Calculated properties

Q: What does DFT (PBEsol) give for YIr₂In [P6₃/mmc, hexagonal] (uniaxial strain ε = +4.5% along [1-100])?
A: The E_strain is 7.817 meV atom⁻¹ and the σ_uniaxial (tensile > 0) is 1.318 GPa.

Task: estimate the r2SCAN+rVV10 result for GaAlTe3 [Cc].
Answer: distance to the convex hull 2 meV atom⁻¹, cohesive energy 3.31 eV/atom, crystal density 5.07 g cm⁻³ and E_form (SOC) -0.444 eV/atom

Task: estimate the DFT-LDA result for Ta3CuAl2 [P2/m] (remark: doubtful: it includes the strain energy of another functional's geometry).
Answer: formation enthalpy -0.1 eV/atom

Q: What does DD-RSH-CAM give for In on Sn's site in SnGeS3 [P21/c] (remark: further charges may be stable)?
A: The transition level ε(1+/1−) measured from the VBM is 1.07 eV and the transition level ε(1+/1−) measured down from the CBM is 1.38 eV.